Simulation summary

We ran the Boltzmann equation for a metal (on r2SCAN's electron-phonon coupling, with PBEsol's spin-orbit correction) on V4W3Al [Im-3m] (spin-orbit: if heavy) and found that its ρ_ph(300 K) is 10.22 μΩ cm, its electrical resistivity due to phonon scattering at 300 K in the direction of highest conductivity (r²SCAN plus any spin-orbit coupling correction) is 10.22 μΩ cm, its resistivity along the most resistive direction divided by that along the least resistive (r²SCAN, any spin-orbit correction included) is 1.00, its r2SCAN electron mean free path at 300 K, including any spin-orbit correction is 16.6 nm, its electron Drude lifetime τ_D at T = 300 K from r2SCAN, with spin–orbit correction if any is 25.5 fs and its r2SCAN square-wire resistivity ρ (w = 8 nm, T = 300 K, any SOC correction included) is 28.2 μΩ cm. We ran phonons alone in PBEsol, with the spins held in order, at 300 K on MnFeB2 [Pmc2_1, No. 26] and found that its ρ_ph(300 K) is 51.18 μΩ cm and its electron mean free path due to electron-phonon scattering at 300 K is 4.9 nm.